Calculated properties

## Fe1 Ti1 V2 (Immm), 57Fe Mössbauer spectroscopy
r²SCAN results
isomer shift against α-iron (Fe): -0.32 mm/s
quadrupole splitting (Fe): 0.45 mm/s
field gradient Vzz (Fe): 2.40 ×10²¹ V/m²
field gradient's asymmetry (Fe): 0.91